- K₂P₃ [Fmmm, No. 69]: HSEsol calculated least direct gap 1.22 eV, density 2.03 g/cm³, energy above competing phases -6 meV/atom